Computed values

Task: estimate the r²SCAN+rVV10 result for C9H8Br2O (space group P21/c).
Answer: bromine 4p occupation number per atom 5.1 and mean energy of the filled bromine 4p states measured from the valence band edge -2.00 eV

Q: What does r²SCAN+rVV10 give for AcSb (space group Fm-3m, no. 225)?
A: The E_f is -1.50 eV/atom.

Q: What does r²SCAN+U give for the Sr3MnSn2O9(10-10) surface (space group P-3m1, no. 164) (terminated by a half-occupied layer of O over SrSnO, 2 O and SrSnO, from the bulk band edges)?
A: The surface electron affinity (EA) is 5.41 eV.

Task: estimate the r²SCAN+rVV10 result for P21/c TaON(100) on P2/c ScTaO4(010).
Answer: ideal work of separation (W_sep) 1.80 J/m^2, shortest nearest-neighbour distance across the interface 2.05 Å and interface dipole barrier 1.43 eV

Q: What does r²SCAN+rVV10 give for C4H10Cl3N2O2U (space group P-1, no. 2)?
A: The G is 8.1 GPa, the E-modulus is 20.8 GPa, the transverse contraction ratio is 0.28, the volumetric mass density is 2.77 g cm⁻³, the inverse volume compressibility is 13.4 GPa and the universal anisotropy factor AU is 2.6.

Task: estimate the r2SCAN result for CaPdF5 (space group C2/c).
Answer: palladium 4d occupation number per atom 7.9, mean energy of the filled palladium 4d states measured from the valence band edge -3.13 eV, fluorine 2p occupation number per atom 5.7 and mean energy of the filled fluorine 2p states measured from the valence band edge -4.07 eV

Task: estimate the r²SCAN+rVV10 result for C18H18N4O8S2Zn (space group P-1, no. 2).
Answer: elastic constant C24 1.3 GPa, elastic constant C25 0.5 GPa, elastic constant C26 -0.7 GPa, elastic constant C34 6.8 GPa, elastic constant C35 1.8 GPa and elastic constant C36 1.3 GPa

Q: What does r2SCAN give for La2Pt3Si (space group Pmm2, no. 25)?
A: The R(450 nm) is 44 %, the R(550 nm) is 48 %, the R(633 nm) is 53 % and the R(650 nm) is 53 %.